DFT results

Pt8Co2V [No. 12]; r2SCAN; partial DOS of V 3d states at E_F per eV and V atom 1.53; partial DOS of Co 3d states at E_F per eV and Co atom 1.05; partial DOS of Pt 5d states at E_F per eV and Pt atom 0.68
AgGeTe2 [No. 31]; r2SCAN+rVV10; partial DOS of Ag 4d states at E_F per eV and Ag atom 0.21; partial DOS of Ge 4s states at E_F per eV and Ge atom 0.10; partial DOS of Ge 4p states at E_F per eV and Ge atom 0.16; partial DOS of Te 5s states at E_F per eV and Te atom 0.019; partial DOS of Te 5p states at E_F per eV and Te atom 0.64
Zn2Pd8Co [No. 12]; r2SCAN; partial DOS of Co 3d states at E_F per eV and Co atom 0.92; partial DOS of Pd 4d states at E_F per eV and Pd atom 0.59; partial DOS of Zn 3d states at E_F per eV and Zn atom 0.007
Au2PdCs3Br9 [No. 164]; r2SCAN+rVV10; partial DOS of Pd 4d states at E_F per eV and Pd atom 0.53; partial DOS of Au 5d states at E_F per eV and Au atom 0.35; partial DOS of Br 4p states at E_F per eV and Br atom 0.20
Zn2PdSr2 [No. 38]; r2SCAN; partial DOS of Sr 4d states at E_F per eV and Sr atom 0.66; partial DOS of Pd 4d states at E_F per eV and Pd atom 0.13; partial DOS of Zn 3d states at E_F per eV and Zn atom 0.006
Cr5SiB2 [No. 140]; r2SCAN; partial DOS of Cr 3d states at E_F per eV and Cr atom 0.51; partial DOS of Si 3p states at E_F per eV and Si atom 0.060; partial DOS of B 2p states at E_F per eV and B atom 0.038
ScRhPdSb [F-43m]; r2SCAN; partial DOS of Sc 3d states at E_F per eV and Sc atom 0.42; partial DOS of Rh 4d states at E_F per eV and Rh atom 0.61; partial DOS of Pd 4d states at E_F per eV and Pd atom 0.32; partial DOS of Sb 5s states at E_F per eV and Sb atom 0.049; partial DOS of Sb 5p states at E_F per eV and Sb atom 0.47
Ga12RhSc4 [No. 229]; r2SCAN; partial DOS of Sc 3d states at E_F per eV and Sc atom 0.42; partial DOS of Rh 4d states at E_F per eV and Rh atom 0.25; partial DOS of Ga 4s states at E_F per eV and Ga atom 0.046; partial DOS of Ga 4p states at E_F per eV and Ga atom 0.16
Sn2Rh [No. 140]; r2SCAN; partial DOS of Rh 4d states at E_F per eV and Rh atom 0.50; partial DOS of Sn 5s states at E_F per eV and Sn atom 0.065; partial DOS of Sn 5p states at E_F per eV and Sn atom 0.24
AgLa2C [No. 63]; r2SCAN; partial DOS of La 5d states at E_F per eV and La atom 0.67; partial DOS of La 4f states at E_F per eV and La atom 0.063; partial DOS of Ag 4d states at E_F per eV and Ag atom 0.029; partial DOS of C 2p states at E_F per eV and C atom 0.21
Pa2Ir6B [Fm-3m]; r2SCAN; partial DOS of Pa 6d states at E_F per eV and Pa atom 0.058; partial DOS of Pa 5f states at E_F per eV and Pa atom 0.20; partial DOS of Ir 5d states at E_F per eV and Ir atom 0.60; partial DOS of B 2p states at E_F per eV and B atom 0.010
Pd3AgS4 [No. 84]; r2SCAN; partial DOS of Ag 4d states at E_F per eV and Ag atom 0.30; partial DOS of Pd 4d states at E_F per eV and Pd atom 0.17; partial DOS of S 3p states at E_F per eV and S atom 0.30
Al3Ag2Eu [No. 191]; r2SCAN; partial DOS of Eu 5d states at E_F per eV and Eu atom 0.41; partial DOS of Eu 4f states at E_F per eV and Eu atom 0.85; partial DOS of Ag 4d states at E_F per eV and Ag atom 0.045; partial DOS of Al 3p states at E_F per eV and Al atom 0.26
HfZrSb [I4/mmm]; r2SCAN; partial DOS of Hf 5d states at E_F per eV and Hf atom 0.70; partial DOS of Zr 4d states at E_F per eV and Zr atom 0.82; partial DOS of Sb 5s states at E_F per eV and Sb atom 0.008; partial DOS of Sb 5p states at E_F per eV and Sb atom 0.087
Ga5PtU [No. 123]; r2SCAN; partial DOS of U 6d states at E_F per eV and U atom 0.33; partial DOS of U 5f states at E_F per eV and U atom 1.34; partial DOS of Pt 5d states at E_F per eV and Pt atom 0.19; partial DOS of Ga 4s states at E_F per eV and Ga atom 0.030; partial DOS of Ga 4p states at E_F per eV and Ga atom 0.16
Mo5Nb6Si [No. 71]; r2SCAN; partial DOS of Nb 4d states at E_F per eV and Nb atom 0.46; partial DOS of Mo 4d states at E_F per eV and Mo atom 0.48; partial DOS of Si 3p states at E_F per eV and Si atom 0.24